Within hybrid DFT (HSE06), rock-salt MnS is found to have a theoretical band gap of 2.9 eV. Within DFT (r2SCAN), Ta2CAs [P6_3/mmc] is found to have a theoretical band gap of 0.0 eV. When unstrained LaAlO3 (perovskite, R-3c) is measured, the band gap is 5.6 eV. Within hybrid DFT (HSE06), rhombohedral LaAlO3 [R-3c] (-4.5% biaxial strain in the (0001) plane) is found to have a theoretical band gap of 4.8 eV. Tc2CaBa3O9 [P-3m1] was studied in DFT (r2SCAN), where its theoretical band gap equals 0.1 eV. Within hybrid DFT (HSE06), ZrYbSi2O7 [C2] is found to have a theoretical band gap of 2.0 eV. Within hybrid DFT (HSE06), Au2ZnO4 [I4_1/a] is found to have a theoretical band gap of 2.8 eV. Within r²SCAN+D3(BJ), Nb2Pd3Pt3 [Pmmm] (1 + 1 superlattice) is found to have a theoretical band gap of 0.0 eV. CaLaRh4In2 [P-6m2] was studied in hybrid DFT (HSE06), where its theoretical band gap equals 0.0 eV. GaInLi2Te4 [I-4] was studied in an optimally tuned hybrid with spin-orbit coupling, where its theoretical band gap equals 2.7 eV. C8H10F3N3O4 [P1] was studied in hybrid DFT (HSE06), where its theoretical band gap equals 5.7 eV. C7H8AgN3O4 [P-1] was studied in hybrid DFT (HSE06), where its theoretical band gap equals 4.0 eV. Within hybrid DFT (HSE06), ZrNiF6 [R-3] is found to have a theoretical band gap of 6.5 eV. AlTa6Hf [Pm-3] was studied in DFT (PBEsol), where its theoretical band gap equals 0.0 eV. InScS3 [P2_1/m] was studied in DD-PBE0, where its theoretical band gap equals 2.9 eV. A random alloy of Zn0.867Sn0.133O [P63mc] was studied in hybrid DFT (HSE06) (remark: The cell didn't keep the structure that is given, since its atoms moved up to 1.2 Å from their sites, so its values are those of a distorted form), where its theoretical band gap equals 1.6 eV. Within hybrid DFT (HSE06), green phase CuGd2BaO5 is found to have a theoretical band gap of 3.6 eV. SnY4Se2S [Imma] was studied in hybrid DFT (HSE06), where its theoretical band gap equals 0.0 eV. Within hybrid DFT (HSE06), Ru2Ba5O9Br2 [P6_3/mmc] is found to have a theoretical band gap of 2.8 eV. the GaAu2Zr(110) surface [Fm-3m] (9.3 Å film) was studied in hybrid DFT (HSE06), where its theoretical band gap equals 0.0 eV. Sc2CeLi3Se6 [C2/m] was studied in hybrid DFT (HSE06), where its theoretical band gap equals 2.2 eV. Fe4TaHf3 [P4/mmm] was studied in PBEsol+SOC, where its theoretical band gap equals 0.0 eV. TiSiSe [P4/nmm] was studied in DFT (r2SCAN), where its theoretical band gap equals 0.0 eV. Within DFT (LDA), ZrHf4Se8Te2 [P3m1] is found to have a theoretical band gap of 0.0 eV. Within hybrid DFT (HSE06), Ba4NaCuO6 [C2/m] is found to have a theoretical band gap of 2.5 eV.